Computed values

Y4Zr2Sn3N3 (No. 15)
functional: r²SCAN
volume: 19.5 Å³/atom